Simulation summary

formula & symmetry & system & functional & remark & result \\
\hline
rubidium bismuth sulfide (RbBiS₂) & R-3m, rhombohedral & - & r2SCAN+rVV10 & - & bulk modulus 44 GPa \\
Mg3WO6 & Pa-3 & - & r²SCAN & - & average partial charge on magnesium by Bader partitioning 1.76 e; average partial charge on tungsten by Bader partitioning 3.17 e; average partial charge on oxygen by Bader partitioning -1.41 e \\
cubic Y₃Al₅O₁₂ (110)/cubic TiPtSn (110) heterojunction & - & - & r2SCAN+rVV10 with HSE06 band edges & - & valence band lineup (film measured from the substrate) -3.87 eV; conduction band lineup (film measured from the substrate) 1.17 eV \\
rubidium titanium iodide (RbTiI₃) & P1, triclinic & - & r2SCAN+U+rVV10 & - & B/G 3.11; longitudinal elastic wave velocity (vl) 2.20 km s⁻¹; transverse wave speed cT 1.04 km s⁻¹; average speed of sound 1.18 km s⁻¹; ΘD 103 K; theoretical minimum κL 0.21 W/m-K \\
LiMg4Os2H13 & P63/mmc & Os on Mg's site, site 4e at 0 0 0.15, in equilibrium with the phases into which the crystal would decompose & r2SCAN with HSE06 band edges & further charges may be stable & ΔHf (EF = E_VBM + Eg/2) 5.06 eV \\
Pd14SbAs & Amm2 & 121Sb Mössbauer spectrum & r²SCAN & - & Sb Mössbauer shift δ (w.r.t. InSb) 1.83 mm/s; Sb quadrupole interaction eQV_zz 0.63 mm/s; zz component of the Sb electric-field-gradient tensor in its principal axis system -1.44 ×10²¹ V/m²; Sb-site field-gradient asymmetry parameter 0.25 \\
tantalum niobium sulfide (Ta₂NbS₆) & C2/m, monoclinic & - & r2SCAN+rVV10 & - & magnitude of CQ(Nb) 46.7 MHz; highest zero-field quadrupole resonance frequency of the Nb nuclei 7.60 MHz \\
La₂MgAg intermetallic & P4/mmm, tetragonal & - & r²SCAN & - & distance between the nearest lanthanum and silver atoms 3.31 angstrom; distance between the nearest lanthanum and magnesium atoms 3.43 angstrom \\